Calculated properties

| crystal | space group | theory | result |
|---|---|---|---|
| W₂Co₃Si Laves phase | - | DFT (r2SCAN) | conventional cell volume 141.8 Å³; number of formula units Z 2 |
| In₄S₃Se₃ | C2 | DFT (PBEsol) | volume of the unit cell 473.9 Å³; number of formula units Z 2 |
| RuCo2Al | Fm-3m | DFT (LDA) | cell volume V 186.3 Å³; number of formula units Z 4 |
| barium titanium selenide (BaTiSe₃) | P3m1 | LAK | conventional cell volume (5 atoms) 141.5 Å³ |